DFT results

DFT (r2SCAN) run on Ti8Pd3Ag in P4/mmm, tetragonal finished: average QTAIM atomic volume of Pd = 21.4 Å³, average QTAIM atomic volume of Ag = 22.4 Å³
DFT (r2SCAN) run on MgB2S4 in P21/c finished: energy separation between the two highest valence bands = 0.00 eV
HSE06 with spin–orbit coupling run on Ba2Ca2BiSbS in I4mm, electrons finished: Seebeck coefficient S at T = 300 K and doping concentration 1e+18 cm⁻³ = -335 μV K⁻¹, Seebeck coefficient S at T = 300 K and doping concentration 1e+19 cm⁻³ = -155 μV K⁻¹, Seebeck coefficient S at T = 300 K and doping concentration 1e+20 cm⁻³ = -50 μV K⁻¹
r²SCAN+rVV10 run on MgHgSe2 in P3m1 finished: calculated minimum direct band gap with spin-orbit coupling = 0.58 eV
r²SCAN with HSE06 band edges run on Li2HfF6 in P-31m, trigonal, point defect Al_Hf (remark: further charges may be stable) finished: free-to-bound emission linewidth at 300 K (electron capture in charge state 0) = 1.11 eV
HSE06 with spin–orbit coupling run on HfS2 in R-3m, rhombohedral finished: intrinsic σ/τ along the a axis at 900 K = 0.00038 ×10¹⁸ per Ω m s, intrinsic c-axis conductivity per unit relaxation time (σ_c/τ) at T = 900 K = 0.00029 ×10¹⁸ per Ω m s
r²SCAN+rVV10 run on C7H5BrClNO2 in P1, triclinic finished: effective mass of electrons at an angle of 21° to [110] = 3.1 m_e, effective mass of electrons at an angle of 19° to [1−10] = 4.1 m_e
DFT (r2SCAN) run on Sr24V15SbO64 in R3m, rhombohedral finished: crystal density = 4.52 g/cm^3, energy relative to competing phases = 10 meV per atom, crystal binding energy relative to isolated atoms = 5.93 eV per atom
r²SCAN with hybrid band edges run on 4H-SiC covered by amorphous Hf0.3Si0.7O2 (remark: a learned potential made the glass; this method failed a lab check: barrier for electrons) finished: conduction band offset (barrier for electrons) = 2.139 eV
HISS run on Pb2SnS3 in Pmmn, orthorhombic finished: ΔE relative to Immm = -16.26 meV per atom
hybrid DFT (HSE06) run on AgPd2S4 in Fd-3m, cubic finished: calculated bandgap energy = 0.00 eV
PBEsol with spin–orbit coupling run on CuAgAu2 in P4/mmm, tetragonal finished: temperature coefficient of resistivity at 300 K = 0.35 % per K, electrical resistivity at 77 K = 0.66 micro-ohm cm, resistivity of a 8 nm nanowire along the most favorable of the three axes at 300 K = 14 micro-ohm cm, current-weighted average electron MFP ⟨ℓ⟩ at 300 K = 31 nm, Drude lifetime τ_D at T = 300 K = 25 fs, κ_e (Wiedemann–Franz, 300 K) = 220 W/(m K)
DFT (r2SCAN) run on BiGaV2O8 in P-3m1, trigonal finished: bulk modulus K = 115 GPa
DFT (r2SCAN) run on Mg2Pt5Cu in I4/mmm finished: formation energy = -0.60 eV per atom
DFT (r2SCAN) run on VMn2Co in P4/mmm, tetragonal finished: ε_2^inter(0.5 eV) = 46, ε_2^inter(0.75 eV) = 42, ε_2^inter(1 eV) = 28, ε_2^inter(1.25 eV) = 16, ε_2^inter(1.5 eV) = 18, ε_2^inter(2 eV) = 20
r²SCAN+rVV10 run on Ba4NTe2 in I4/mmm (remark: metallic, and in good metals electrons carry most of the heat) finished: bulk modulus divided by modulus of rigidity = 2.77, longitudinal wave velocity = 3.11 km/s, transverse sound velocity = 1.54 km/s, average acoustic velocity = 1.72 km/s, characteristic Debye temperature Θ = 155 K, κ_L,min = 0.31 W/(m K)
DFT (r2SCAN) run on Na2S2O8 in P-1, triclinic finished: elastic stiffness constant C11 = 53.2 GPa, elastic stiffness constant C12 = 21.7 GPa, elastic stiffness constant C13 = 28.3 GPa, elastic stiffness constant C22 = 54.9 GPa, elastic stiffness constant C23 = 23.5 GPa, elastic stiffness constant C33 = 74.1 GPa
r²SCAN+rVV10 run on IrIn3F in Cmmm finished: wavelength of the reflectance dip = 590 nm, R_min at the reflectivity dip = 11 %
DFT (r2SCAN) run on FeCo14Ga in Cmmm finished: shear modulus = 101 GPa, E = 258 GPa
DFT (PBEsol) run on chalcopyrite CuInTe2, -3% uniaxial strain along [100] finished: lowest zone-center optical phonon frequency (negative if imaginary) = 47.31 cm-1
DFT (r2SCAN) run on TaNi in P4/nmm, tetragonal, +0.75% biaxial strain in the (001) plane finished: lattice constant a = 3.164 Å, unit-cell parameter c = 5.738 Å, crystal density = 13.86 g/cm^3, mean nearest-neighbor separation = 2.578 Å, shortest Ni–neighbor distance in the first coordination shell = 2.578 Å, longest Ni bond length in the first coordination shell = 2.621 Å
r²SCAN with HSE06 band edges run on KBOF2 in P2_1/c, monoclinic, point defect Si_B, site 4e at 0.35 0.23 0.87, in the growth that favours it most finished: defect formation energy at the valence band maximum (q = +1) = -3.27 eV, defect formation energy at the valence band maximum (q = 0) = 2.59 eV, defect formation energy at the valence band maximum (q = -1) = 8.15 eV
DFT (r2SCAN) run on Y3ZnAl3 in C2/m, monoclinic finished: elastic stiffness constant C44 = 67.3 GPa, elastic stiffness constant C55 = 40.1 GPa, elastic stiffness constant C66 = 48.1 GPa, elastic stiffness constant C15 = 3.4 GPa, elastic stiffness constant C25 = -1.1 GPa, elastic stiffness constant C35 = 2.4 GPa
hybrid DFT (HSE06) run on BaSm2WON4 in I4/mcm (remark: 4f levels left out) finished: calculated bandgap energy = 2.07 eV
r²SCAN+rVV10 run on Y2Hf2O7 pyrochlore finished: crystal density = 7.57 g/cm^3, energy relative to competing phases = 35 meV per atom, crystal binding energy relative to isolated atoms = 7.71 eV per atom
DFT (r2SCAN) run on SrAg2In in Pnma, orthorhombic finished: density of states at the Fermi level = 0.33 per eV per atom
r²SCAN with HSE06 band edges run on 4H-SiC in P6_3mc, hexagonal, point defect Co_Si, site 2b at 1/3 2/3 0.25 finished: full width at half maximum of the emission band at 300 K for hole capture at charge -1 = 0.37 eV
r²SCAN+rVV10 run on KZnScCl6 in P-31c, trigonal finished: electric field gradient (EFG) V_zz at potassium nuclei = -0.88 ×10²¹ V/m², K quadrupolar asymmetry parameter η_Q = 0.00, K quadrupolar coupling magnitude = 1.28 MHz, frequency of the uppermost K NQR line = 0.639 MHz, electric field gradient (EFG) V_zz at zinc nuclei = -0.23 ×10²¹ V/m², Zn quadrupolar asymmetry parameter η_Q = 0.00
hybrid DFT (HSE06) run on zinc-blende InP, Zn_In–H_i pair finished: pair binding energy (isolated defects minus complex) for p-type limit, E_F = E_v = 0.87 eV, pair binding energy (isolated defects minus complex) for E_F = E_v + E_g/2 = 0.87 eV, pair binding energy (isolated defects minus complex) for n-type limit, E_F = E_c = 0.82 eV, pair binding energy (isolated defects minus complex) for neutral pair from neutral constituents = 2.22 eV
DFT (PBEsol) run on SrMn2Sn2 in I4/mmm, tetragonal finished: average DOS within approximately ±0.2 eV of the Fermi level = 0.485 states/eV per atom, maximum site-projected spin moment = 3.472 Bohr magnetons
AM05 run on Fe2CoMn3 in P2/m, monoclinic, at 12 GPa finished: net spin moment = 0.00 μB/atom
r²SCAN with HSE06 band edges run on Sr2Sn in Pnma, orthorhombic, point defect Y_Sr, site 4c at 0.15 0.25 0.57 finished: donor level (+/0) above E_v = 0.58 eV, donor ionization energy (+/0) = 0.01 eV